Calculated properties

r²SCAN+rVV10 predicts that non-crystalline Zn–Sn–In–O (24.8 at.% Zn, 11.1 at.% Sn, 6.8 at.% In and 57.3 at.% O) (remark: a learned potential made the glass) has an optical dielectric constant of 4.30 and a static dielectric constant ε0 of 14.6.

r²SCAN+rVV10 predicts that non-crystalline GeAsSe (atomic ratio Ge:As:Se = 32:29:39) (remark: a learned potential made the glass) has an optical dielectric constant of 10.7 and a static dielectric constant ε0 of 15.7.

r²SCAN+rVV10 gives amorphous Hf56La44 oxynitride with 24% N (remark: a learned potential made the glass) an optical dielectric constant of 4.91 and a static dielectric constant ε0 of 24.2.

r²SCAN+rVV10 predicts that amorphous La81Al19 oxide (remark: a learned potential made the glass) has an optical dielectric constant of 4.04 and a static dielectric constant ε0 of 23.1.

r²SCAN+rVV10 predicts that non-crystalline B–Si–Ca–Al–O (13.1 at.% B, 12.3 at.% Si, 10.7 at.% Ca, 3.6 at.% Al and 60.3 at.% O) (remark: a learned potential made the glass) has an optical dielectric constant of 2.48 and a static dielectric constant ε0 of 6.65.

r²SCAN+rVV10 gives amorphous Al65Si35 oxide (remark: a learned potential made the glass) an optical dielectric constant of 2.60 and a static dielectric constant ε0 of 6.86.

r²SCAN+rVV10 predicts that non-crystalline Si–O–Pb (19.4 at.% Si, 59.7 at.% O and 21 at.% Pb) (remark: a learned potential made the glass) has an optical dielectric constant of 3.57 and a static dielectric constant ε0 of 12.8.

r²SCAN+rVV10 predicts that amorphous In79Zn11Zr10 oxide (remark: a learned potential made the glass) has an optical dielectric constant of 4.48 and a static dielectric constant ε0 of 16.1.

r²SCAN+rVV10 gives non-crystalline Si–La–O–N (26.4 at.% Si, 13 at.% La, 36.9 at.% O and 23.6 at.% N) (remark: a learned potential made the glass) an optical dielectric constant of 3.68 and a static dielectric constant ε0 of 13.4.

r²SCAN+rVV10 predicts that amorphous Ge9Se91 (remark: a learned potential made the glass) has an optical dielectric constant of 6.89 and a static dielectric constant ε0 of 9.29.

r²SCAN+rVV10 predicts that amorphous B42Si40Al11Zn7 oxide (remark: a learned potential made the glass) has an optical dielectric constant of 2.22 and a static dielectric constant ε0 of 4.49.

r²SCAN+rVV10 predicts that non-crystalline Al–Si–B–O–N (31.4 at.% Al, 7.6 at.% Si, 3.4 at.% B, 38 at.% O and 19.6 at.% N) (remark: a learned potential made the glass) has an optical dielectric constant of 3.15 and a static dielectric constant ε0 of 8.30.

r²SCAN+rVV10 predicts that non-crystalline In–Ge–Sn–Si–O (21 at.% In, 8.1 at.% Ge, 4.8 at.% Sn, 2.9 at.% Si and 63.2 at.% O) (remark: a learned potential made the glass) has an optical dielectric constant of 3.91 and a static dielectric constant ε0 of 12.6.

r²SCAN+rVV10 gives non-crystalline Sn–In–Si–O (13.5 at.% Sn, 12.4 at.% In, 9.6 at.% Si and 64.6 at.% O) (remark: a learned potential made the glass) an optical dielectric constant of 3.70 and a static dielectric constant ε0 of 11.8.